Calculated properties

We ran DFT-PBEsol on SrZrO3 [C2/m] and found that its cell volume V (20 atoms) is 301.3 Å³.

When Zr4SiGe7 [Cm, no. 8] is calculated with DFT-PBEsol, the volume of the conventional unit cell is 421.5 Å³ and the number of formula units Z is 2.

We ran DFT (r2SCAN) on the calcium copper aluminum germanide Ca2Cu3AlGe4 [P-4m2, no. 115] and found that its volume of the unit cell is 176.4 Å³ and its number of atoms in the cell is 10.

We ran DFT (r2SCAN) on the lithium calcium lanthanum nitride Li3Ca3LaN4 [Pm, no. 6] and found that its volume of the unit cell is 175.1 Å³ and its number of formula units Z is 1.

When BaCo2O3 [Fdd2] is calculated with r²SCANh, the cell volume is 700.3 Å³ and the number of formula units Z is 8.

When Co2Ni3 [I4/mmm] is calculated with PET-OMat-S (machine-learned potential), the volume of the unit cell (Z = 2) is 108.0 Å³.

When AgCuBr2 [R3m] is calculated with DFT-PBE, the cell volume (hexagonal axes, 12 atoms) is 326.3 Å³.

We ran DFT (r2SCAN) on the copper gallium oxide CuGa3O6 [Cm, no. 8] and found that its conventional cell volume is 208.6 Å³ and its number of atoms in the cell is 20.

When cubic perovskite BaZrO3 is calculated with rigid-ion Morse (force field), the unit cell volume (Z = 1) is 73.89 Å³ and the volume per atom is 14.78 Å³.

When chalcopyrite CuGaSe2 is calculated with HISS, the unit-cell volume is 349.2 Å³ and the number of formula units Z is 4.

When Ti3Pd2 intermetallic [I4/mmm, no. 139] is calculated with BEEF-vdW, the unit cell volume is 164.1 Å³ and the number of atoms in the cell is 10.

When TaCrIr6 intermetallic [P4/mmm, no. 123] is calculated with DFT (r2SCAN), the conventional cell volume is 115.4 Å³ and the number of atoms in the cell is 8.

When Mg12Zn2In3Ga intermetallic [P-6, no. 174] is calculated with DFT (r2SCAN), the unit-cell volume is 376.8 Å³ and the number of formula units Z is 1.

When Pb4GeSn3 [Amm2, no. 38] is calculated with r²SCAN+SOC, the cell volume V is 590.4 Å³ and the number of formula units Z is 2.

We ran DFT-PBE on the sodium potassium scandium fluoride Na2KScF6 [Fm-3m, no. 225] and found that its conventional cell volume (40 atoms) is 727.7 Å³.

When BaIrAl4Si2 [P4/mmm] is calculated with DFT-PBE, the unit cell volume is 154.8 Å³, the number of formula units Z is 1 and the volume per atom is 19.35 Å³.